First-principles data

According to r²SCAN, Y4ZnBi in F-43m has a sizes of spin moments (with spin-orbit coupling, Y) of 0.16 μB and a net spin moment (with spin-orbit coupling) of 1.47 μB per formula unit.

According to r²SCAN, V3W2Cr in Cmmm has a sizes of spin moments (with spin-orbit coupling, Cr) of 1.77 μB.

According to r²SCAN+U, NaHg2UCl6 in Fm-3m has a sizes of spin moments (with spin-orbit coupling, U) of 1.04 μB and a net spin moment (with spin-orbit coupling) of 0.93 μB per formula unit.

At the r²SCAN+U level, AgCoPaO4 in Imma shows a sizes of spin moments (with spin-orbit coupling, Co) of 2.60 μB.